First-principles data

With r²SCAN, we obtain for BaNiAl4 (Cmcm) a CIE L* of 82, an a* of -1, a CIELAB b* of 2 and a C* (CIELAB color) of 2.
With r²SCAN, we obtain for Nb12PtZn3 (Pmmm, No. 47) a CIE L* of 83, an a* of 1, a CIELAB b* of 0.00 and a C* (CIELAB color) of 1.
Calculations on In5Sn2 (C2/m, No. 12) with r²SCAN yield a CIE L* of 94, an a* of -1, a CIELAB b* of -1 and a C* (CIELAB color) of 1.
With r²SCAN, we obtain for La3Ga4Si2 (C2/m, No. 12) a CIE L* of 74, an a* of 7, a CIELAB b* of 6 and a C* (CIELAB color) of 9.
With r²SCAN, we obtain for La5Ir2Zn5 (C2/m, No. 12) a CIE L* of 75, an a* of 7, a CIELAB b* of 1 and a C* (CIELAB color) of 7.
With r²SCAN, we obtain for Mg2Zn2Al (P4/mbm, No. 127) a CIE L* of 88, an a* of -1, a CIELAB b* of -4 and a C* (CIELAB color) of 4.
Calculations on GdIn (P4/mmm, No. 123) with r²SCAN yield a CIE L* of 77, an a* of -3, a CIELAB b* of 1 and a C* (CIELAB color) of 3.
Calculations on Zr2Ni3Ga (P6_3/mmc, No. 194) with r²SCAN yield a CIE L* of 82, an a* of -1, a CIELAB b* of 2 and a C* (CIELAB color) of 2.
Calculations on CaIr4Si3 (P4/mmm, No. 123) with r²SCAN yield a CIE L* of 73, an a* of 2, a CIELAB b* of -7 and a C* (CIELAB color) of 7.
With r²SCAN, we obtain for Y2PdAg3 (Pmm2) a CIE L* of 82, an a* of 2, a CIELAB b* of 17 and a C* (CIELAB color) of 17.
Calculations on Ca2Ni5Ga4 (Fmmm, No. 69) with r²SCAN yield a CIE L* of 78, an a* of 2, a CIELAB b* of 12 and a C* (CIELAB color) of 12.
Calculations on Gd2OsIrP2O2 (P-4m2, No. 115) with r²SCAN yield a CIE L* of 72, an a* of -3, a CIELAB b* of 5 and a C* (CIELAB color) of 6.
With r²SCAN, we obtain for HfTi2 (Cmcm, No. 63) a CIE L* of 81, an a* of 2, a CIELAB b* of 1 and a C* (CIELAB color) of 2.
With r²SCAN, we obtain for HoIr2 (Fd-3m) a CIE L* of 85, an a* of 2, a CIELAB b* of 0.00 and a C* (CIELAB color) of 2.
Calculations on Ba2Ni5Ge4 (C2/m) with r²SCAN yield a CIE L* of 74, an a* of 1, a CIELAB b* of 10 and a C* (CIELAB color) of 10.
With r²SCAN, we obtain for RuIrPd2 (R3m, No. 160) a CIE L* of 87, an a* of 0.00, a CIELAB b* of 1 and a C* (CIELAB color) of 1.
With r²SCAN, we obtain for TiCrMnIr (F-43m, No. 216) a CIE L* of 81, an a* of -2, a CIELAB b* of 3 and a C* (CIELAB color) of 4.
Calculations on Rh6Ir2Zn (C2/m) with r²SCAN yield a CIE L* of 90, an a* of 0.00, a CIELAB b* of 3 and a C* (CIELAB color) of 3.
With r²SCAN, we obtain for ScMg14Zn (P4/mmm, No. 123) a CIE L* of 94, an a* of -1, a CIELAB b* of 1 and a C* (CIELAB color) of 1.
Calculations on SrAgAu2Al (I-4m2, No. 119) with r²SCAN yield a CIE L* of 89, an a* of -2, a CIELAB b* of 3 and a C* (CIELAB color) of 4.
Calculations on SrPtAuSb2 (P2_1/m, No. 11) with r²SCAN yield a CIE L* of 72, an a* of 2, a CIELAB b* of 1 and a C* (CIELAB color) of 2.
With r²SCAN, we obtain for Y2Pd2Sn (C2/c) a CIE L* of 78, an a* of 1, a CIELAB b* of 16 and a C* (CIELAB color) of 16.
With r²SCAN, we obtain for BaLaSn3 (Cmcm, No. 63) a CIE L* of 73, an a* of 1, a CIELAB b* of -4 and a C* (CIELAB color) of 4.
Calculations on SrLaMg4 (F-43m, No. 216) with r²SCAN yield a CIE L* of 85, an a* of 3, a CIELAB b* of 18 and a C* (CIELAB color) of 18.